Simulation summary

tin antimonide Sn4Sb3 (space group R-3m) by r²SCAN → unit-cell volume (hexagonal axes, Z = 3) 622.2 Å³, volume per atom 29.63 Å³
Nb2SeC (space group Imm2) by SevenNet-0 (machine-learned potential) (remark: doubtful: it relaxed to a cell whose proportions differ from the given one's by over 8%) → unit-cell volume (Z = 2) 121.3 Å³
Ag3Cu intermetallic (space group P-6m2) by r²SCAN → unit-cell volume (Z = 1) 63.87 Å³
Sn3CaSeS3 (space group P4/mmm) by MACE-MPA-0+D3(BJ) (machine-learned potential) → unit-cell volume (Z = 1) 197.1 Å³, volume per atom 24.64 Å³
Y6As2SbBi3 (space group C2/m) by r²SCAN → unit-cell volume 693.3 Å³, number of atoms in the cell 24
Cu4Co3IrTe8 (space group R-3m) by GGA-PBEsol → unit-cell volume (hexagonal axes, Z = 3) 1131 Å³, volume per atom 23.56 Å³
ScAg2SbO5 (space group P-1) by r²SCAN+rVV10 → unit-cell volume (Z = 4) 501.8 Å³
ruthenium germanide Ru5Ge (space group P-3m1) by HSE → unit-cell volume 81.65 Å³, number of formula units Z 1